Computed values

| Formula | Space group | Method | Remark | Highest-frequency Γ mode without LO–TO splitting [1/cm] |
|---|---|---|---|---|
| VTiN | P3m1 | HSE06 | without LO-TO splitting | 615 |